Computed values

Rb₃Sm₂ErS₆ [C2/m, #12]
functional: r2SCAN+rVV10
hole effective mass along [010]: 0.63 m₀
a-axis hole mass mh,a: 0.64 m₀
hole effective mass mh* normal to the (001) plane: 4.1 m₀

C₈H₆N₄ [P1̄, #2]
functional: r2SCAN+rVV10 shifted to the HSE06 gap
n(0): 1.81
high-frequency relative permittivity: 3.29
589 nm refractive index: 1.87
long-wavelength Δn: 0.325
birefringence at 589 nm: 0.374
Abbe number (νd): 20

AgPN2 [I-42d], electrons
functional: HSE06 + spin-orbit coupling
thermopower at room temperature for a doping level of 1e+18 cm⁻³: -402 μV/K
thermopower at room temperature for a doping level of 1e+19 cm⁻³: -211 μV/K
thermopower at room temperature for a doping level of 1e+20 cm⁻³: -68 μV/K

CsPaN₂ [R3̄m, #166]
functional: r2SCAN
main component Vzz of the EFG tensor at Cs: -27.6 ×10²¹ V/m²
electric field gradient asymmetry η at the cesium nucleus: 0.00
Cs quadrupolar coupling magnitude: 2.29 MHz
position of the highest-frequency peak in the cesium NQR spectrum: 0.491 MHz
main component Vzz of the EFG tensor at Pa: 85.1 ×10²¹ V/m²
electric field gradient asymmetry η at the protactinium nucleus: 0.00

SrBi₂S₄ [Cmcm, #63]
functional: r2SCAN+rVV10
avg. Bader charge (Sr): 1.56 e
avg. Bader charge (Bi): 1.40 e
avg. Bader charge (S): -1.09 e

Hg3GaBr [C2]
functional: r2SCAN+rVV10
density of states at the Fermi energy: 0.21 per eV per atom

clinopyroxene CaZnGe2O6 [C2/c], at 300 K
functional: r2SCAN
a-axis phonon thermal conductivity κph: 3.8 W/m-K
lattice thermal conductivity along [010]: 3.1 W/m-K
κL,c: 5.2 W/m-K

2H-molybdenum diselenide, Mo 3d5/2 core level
functional: HSE06
binding energy EB (E_VBM = 0): 227.10 eV